First-principles data

DFT-r2SCAN run on NbRhPdPt (I-4m2) finished: density of states at the Fermi level with spin-orbit coupling = 0.66 per eV per atom
DFT-r2SCAN run on Zr2AgIn (P4/mmm) finished: bulk modulus B = 106 GPa
r2SCAN+rVV10 run on Pt(111)/Li3As(0001) interface finished: minimum interfacial distance = 2.28 angstrom, interface dipole barrier = 3.65 eV
DFT-PBEsol run on YGaN2 (P3121) finished: effective mass of electrons = 0.45 m0
DFT-r2SCAN run on AuRhSe4 (C2/m) finished: DOS at E_F = 0.10 per eV per atom
r2SCAN+SOC run on Nd(OH)2Cl (P21/m), electron transport finished: maximum power factor divided by relaxation time at 300 K = 4.1 ×10¹⁰ W/(m K² s), maximum power factor divided by relaxation time at 600 K = 12 ×10¹⁰ W/(m K² s), maximum power factor divided by relaxation time at 900 K = 23 ×10¹⁰ W/(m K² s)
r2SCAN+U run on ScTi3O6 (C2/m) finished: magnetic moment = 0.10 μB per atom
DFT-r2SCAN run on RbCa2ReN4 (Pmn21) finished: formation energy from the elements = -0.89 eV atom⁻¹
DFT (LDA) run on BaNiO3 (P63cm) finished: bulk modulus B = 91 GPa
the RPA on the volume (on r2SCAN's orbitals) run on BeAl3B6O13(OH)3 (R3m) finished: RPA equilibrium volume = 6.97 Å³/atom
rVV10 run on AsPO2F6 (P-1), at 4 GPa finished: frequency of the lowest Γ-point optical mode (negative values denote imaginary frequencies) = 56.66 1/cm
DFT-r2SCAN run on CdBeS2 (Pna21) finished: 44 component of the elastic stiffness tensor in Voigt notation = 32.6 GPa, 55 component of the elastic stiffness tensor in Voigt notation = 27.6 GPa, 66 component of the elastic stiffness tensor in Voigt notation = 36.5 GPa
r2SCAN+U run on NaLiUF6 (P42nm) finished: VB1–VB2 splitting in the spin channel of the VBM = 0.00 eV
DFT-r2SCAN run on Ir2CuB2 (I4/mmm) finished: plasma frequency = 4.28 eV, rms band velocity at the Fermi level = 5.04 ×10⁵ m/s, interconnect figure of merit ρλ = 14.9 ×10⁻¹⁶ Ω m², min. plasma freq. = 1.35 eV, max. plasma freq. = 5.16 eV, resistivity–mean free path product along the best axis = 10.4 ×10⁻¹⁶ Ω m²
GW (G₀W₀@r2SCAN) run on Zn2In3AlO8 (R-3m) finished: calculated lowest direct bandgap = 3.430 eV
PET-OMAD-S (machine-learned potential) run on LaAgMgAl4 (P4/mmm) finished: frequency of the lowest Γ-point optical mode (negative values denote imaginary frequencies) = 81.65 1/cm